At the DFT-r2SCAN level, Th2Pt3CuAl4 in P-4m2 shows an average volume per atom of 18.8 Å³/atom.
At the DFT (LDA) level, Pd3TeSSe4 in P3m1 shows a DOS near E_F (about ±0.2 eV) of 0.446 states/eV per atom.
According to DFT-r2SCAN, BiNpO6Sc in P-31c has an unsigned on-site spin magnetic moment (Np, w/ SOC) of 0.94 Bohr magnetons and a total spin moment (SOC included) of 0.94 μB per formula unit.
At the r2SCAN+rVV10 level, rhombohedral Ge4As2Te7 (0001) deposited on cubic ZrO2 (111) shows a work of separation per unit area of 0.32 J/m^2 and a d_min (film–substrate) of 3.23 angstrom.
At the r2SCAN+rVV10 with HSE06 band edges level, a S antisite on the As site in As2SSe2 in C2/m (Wyckoff site 4i, x = 0.11, y = 0, z = 0.42) (remark: further charges may be stable) shows a trap level E_t − E_v (+/−) of 0.23 eV, a trap depth E_c − E_t (+/−) of 0.88 eV, a trap level E_t − E_v (−/3−) of 0.73 eV and a trap depth E_c − E_t (−/3−) of 0.38 eV.
At the PBEsol + spin-orbit coupling level, ordered Sn0.75Ge0.25 in P-4m2 shows a plasma frequency of 1.5 eV, an rms Fermi velocity of 0.62 ×10⁶ m/s, a spin-summed density of states at the Fermi energy of 0.07 per eV per atom, an electron–phonon coupling constant λ of 0.05, a transport EPC parameter of 0.05 and an energy below which phonons contribute 50% of the transport coupling constant λ_tr of 14 meV.
According to PET-MAD-S 1.6 (machine-learned potential), ordered Be2Zr0.5Ti0.5 in Immm (under biaxial strain of +1% in the (001) plane, other dimensions fixed) (remark: without LO-TO splitting) has a highest optical phonon frequency at Γ of 601 cm^-1.
According to DFT-r2SCAN, Sr2La3Si7 in P-62m has a modulus of rigidity of 31.3 GPa, an elastic modulus of 80.7 GPa, a ν of 0.29, a ρ of 4.37 g cm⁻³, a B of 63.5 GPa and an A^U of 0.29.